DFT results

Task: estimate the r²SCAN+rVV10 result for RuPoBr6 (space group P-1).
Answer: cell volume 2004 Å³ and number of formula units Z 8

Q: What does PBEsol give for Mn2OSe (space group I-42d) (remark: not the ground state)?
A: The cell volume is 282.3 Å³, the number of atoms in the cell is 16 and the volume per atom is 17.65 Å³.

Task: estimate the PET-OMat-S (machine-learned potential) result for wurtzite aluminium arsenide (space group No. 186).
Answer: cell volume 94.22 Å³ and number of formula units Z 2

Task: estimate the r²SCAN result for kukharenkoite-(La) (Ba2La(CO3)3F).
Answer: cell volume (32 atoms) 436.8 Å³

Task: estimate the PET-MAD-S 1.6+D3(BJ) (machine-learned potential) result for Bi3SbSe2Te4 (space group No. 6).
Answer: cell volume (Z = 1) 321.7 Å³

Q: What does r²SCAN give for Li2CdTiO4 (lithium cadmium titanium oxide) (space group No. 121)?
A: The cell volume is 189.6 Å³, the number of atoms in the cell is 16 and the volume per atom is 11.85 Å³.

Q: What does PET-OMAD-S (machine-learned potential) give for zirconium(IV) silicate (space group No. 65)?
A: The cell volume is 123.2 Å³ and the number of formula units Z is 2.

Task: estimate the r²SCAN result for FeIr4Al3 intermetallic (space group No. 141).
Answer: cell volume (32 atoms) 431.0 Å³

Q: What does PET-OMat-S (machine-learned potential) give for FeOsIn6 (space group Pmn21)?
A: The cell volume is 358.0 Å³ and the number of atoms in the cell is 16.

Task: estimate the PBE0-1/3 result for NaLi4NBr2 (space group No. 166).
Answer: cell volume (hexagonal axes) 392.5 Å³ and number of atoms in the cell 24

Task: estimate the r²SCAN+U result for NiGaO3 (nickel gallium oxide) (space group No. 62).
Answer: cell volume 604.8 Å³ and number of formula units Z 12

Q: What does r²SCAN give for CeN (space group Fm-3m)?
A: The cell volume (8 atoms) is 127.8 Å³.

Task: estimate the GFN1-xTB (tight binding) result for Ga5P3As2 (space group No. 160).
Answer: cell volume (hexagonal axes) 691.5 Å³ and number of formula units Z 3

Q: What does r²SCAN+U give for NaSrMnRuO6 (space group No. 1)?
A: The cell volume (10 atoms) is 109.9 Å³.

Task: estimate the HSEsol result for CdAl2Te4 (space group I-42m).
Answer: cell volume (Z = 2) 440.4 Å³ and volume per atom 31.46 Å³

Task: estimate the PET-OMat-S (machine-learned potential) result for Ru3AlNi2 intermetallic (space group No. 156).
Answer: cell volume 77.69 Å³, number of atoms in the cell 6 and volume per atom 12.95 Å³

Task: estimate the SevenNet-0 (machine-learned potential) result for CdLaPd (space group P-62m).
Answer: cell volume 219.6 Å³ and number of formula units Z 3

Task: estimate the PBEsol result for BaSbH (space group P1).
Answer: cell volume (Z = 2) 166.4 Å³ and volume per atom 27.73 Å³

Task: estimate the r²SCAN result for PrLiIn5 intermetallic (space group No. 123).
Answer: cell volume (Z = 1) 173.7 Å³

Task: estimate the r²SCAN result for Hf6W3Mo2Re6Zn (space group C2).
Answer: cell volume (Z = 2) 625.3 Å³

Task: estimate the r²SCAN result for Ti2Bi2N (titanium bismuth nitride) (space group No. 164).
Answer: cell volume (5 atoms) 99.75 Å³

Task: estimate the PET-OMat-S+D3(BJ) (machine-learned potential) result for MgO (space group Fm-3m).
Answer: cell volume 74.69 Å³ and number of formula units Z 4

Q: What does SevenNet-l3i5 (machine-learned potential) give for Hf4Co2Ni2Si5Ge3 (space group No. 8)?
A: The cell volume is 482.4 Å³ and the number of formula units Z is 2.

Q: What does HSE06 give for Na4Si5N8 (space group No. 5)?
A: The cell volume is 369.9 Å³ and the number of atoms in the cell is 34.